DFT results

According to HSE, La₂HfO₅ (C2/c) has a unit cell volume of 485.4 Å³ and a number of atoms in the cell of 32. At the r²SCAN level, PbGe₁₄Si (P3m1) shows a volume of the conventional unit cell (16 atoms) of 378.7 Å³ and a volume per atom of 23.67 Å³. According to r²SCAN, Y₄B₃ (P3̄m1) has a conventional cell volume (Z = 2) of 268.9 Å³. At the AM05 level, TaTiZnSi (Fmmm) shows a unit cell volume (32 atoms) of 471.9 Å³ and a volume per atom of 14.75 Å³.